First-principles data

According to HSE06 hybrid DFT, BaAl2GeS6 (P1, #1) has a conventional cell volume (Z = 1) of 236.8 Å³. According to r2SCAN+D4, cuprous bromide-IV has a conventional cell volume of 86.48 Å³, a number of atoms in the cell of 4 and a volume per atom of 21.62 Å³.